DFT results

DFT-LDA gives IrSe2 (space group Pa-3) a cell volume of 217.4 Å³, a number of formula units Z of 4 and a volume per atom of 18.12 Å³. r2SCAN+rVV10 gives Cs4RbNaSb2 (space group P-6m2) a unit cell volume of 385.4 Å³ and a number of formula units Z of 1. r²SCAN gives PtSbTe (space group P213) a unit cell volume (Z = 4) of 288.0 Å³. r2SCAN+rVV10 gives SrMg2Ag4 (space group I4/mmm) a unit cell volume of 292.6 Å³, a number of formula units Z of 2 and a volume per atom of 20.90 Å³. PET-OMat-S+D3(BJ) (machine-learned potential) gives C12H4Cl4S4 (space group P2_1/c) a volume of the unit cell (Z = 2) of 697.0 Å³. r²SCAN gives Pb4Cd2Te5Se (space group C2/m) a unit cell volume (24 atoms) of 763.9 Å³. HSEsol predicts that Sr3Pb2Ti6SnO18 (space group Amm2) has a cell volume V (Z = 2) of 722.4 Å³ and a volume per atom of 12.04 Å³. r²SCAN predicts that Ce2RuRh3P4 (space group P-4m2) has a cell volume of 163.8 Å³ and a number of atoms in the cell of 10. r2SCAN+rVV10 predicts that AcO (space group P-3m1) has a unit cell volume of 277.3 Å³, a number of atoms in the cell of 12 and a volume per atom of 23.11 Å³. GGA-PBEsol gives Sn6SeTe5 (space group P2/m) a cell volume V (Z = 1) of 363.5 Å³. GGA-PBEsol predicts that Hg5CdS3Se3 (space group P3m1) has a cell volume V of 325.5 Å³ and a number of formula units Z of 1. r²SCAN gives Na3Fe2S4 (space group Pnma) a volume of the unit cell of 745.9 Å³, a number of atoms in the cell of 36 and a volume per atom of 20.72 Å³. r²SCAN gives Pt4CuAl7 (space group P-43m) a unit cell volume (12 atoms) of 203.4 Å³. r²SCAN predicts that UTiO4 (space group C2/c) has a cell volume V of 290.4 Å³ and a number of formula units Z of 4. r²SCAN gives TiGeO4 (space group Cmmm) a unit cell volume (12 atoms) of 118.6 Å³ and a volume per atom of 9.884 Å³. rev-vdW-DF2 predicts that CoSI (space group C2/m) has a cell volume V of 256.8 Å³, a number of atoms in the cell of 12 and a volume per atom of 21.40 Å³. PET-OMat-S (machine-learned potential) gives MoV3O8 (space group P2/m) (remark: doubtful: it relaxed to a cell whose proportions differ from the given one's by over 8%) a unit cell volume of 128.5 Å³ and a number of atoms in the cell of 12. CHGNet 0.3.0 (machine-learned potential) gives ScTi3 (space group P63/mmc) a unit cell volume (Z = 2) of 148.6 Å³ and a volume per atom of 18.57 Å³. GGA-PBEsol gives BaMgPd2Zn2 (space group P-3m1) a conventional cell volume (6 atoms) of 125.0 Å³ and a volume per atom of 20.83 Å³. MACE-MPA-0 (machine-learned potential) predicts that SnGe (space group F-43m) has a unit-cell volume (8 atoms) of 227.8 Å³ and a volume per atom of 28.48 Å³. r²SCAN gives NaCuMnTe2 (space group P-6m2) a conventional cell volume of 259.0 Å³ and a number of formula units Z of 2. GGA-PBEsol gives Sr4Li3AgTe4F4 (space group I-42m) a unit cell volume of 688.1 Å³ and a number of formula units Z of 2. CHGNet 0.3.0 (machine-learned potential) predicts that CdAg3 (space group P6_3/mmc) has a unit cell volume of 149.5 Å³ and a number of formula units Z of 2. GGA-PBE predicts that YTiN2 (space group P4/mmm) has a unit cell volume (Z = 1) of 48.82 Å³. r2SCAN+rVV10 gives Sc3AuO (space group Imma) a conventional cell volume of 329.4 Å³ and a number of formula units Z of 4. SevenNet-0 (machine-learned potential) gives AlIn3 (space group Pm-3m) a unit cell volume of 100.5 Å³ and a number of atoms in the cell of 4. r²SCAN predicts that BaAlGeH (space group P3m1) has a unit cell volume of 86.08 Å³, a number of formula units Z of 1 and a volume per atom of 21.52 Å³. MS-PBEl gives V3WGa2C2 (space group P3m1) a conventional cell volume of 97.69 Å³, a number of formula units Z of 1 and a volume per atom of 12.21 Å³. r²SCAN predicts that MgZn3Se4 (space group P-4m2) has a conventional cell volume of 188.7 Å³ and a number of formula units Z of 1. GGA-PBEsol gives Mg4Pt2InAl (space group P-6m2) a unit cell volume (8 atoms) of 148.3 Å³. r²SCAN predicts that K4Cl3Br (space group R-3m) has a volume of the conventional unit cell (hexagonal axes) of 775.9 Å³, a number of atoms in the cell of 24 and a volume per atom of 32.33 Å³. r2SCAN+U gives Sr2CoMoO6 (space group P2_1/c) a volume of the unit cell of 248.0 Å³ and a number of formula units Z of 2.